Computed values

Heusler Ni2ZrGa [Fm-3m] | PBEsol | magnetic moment per atom 0.0 μB per atom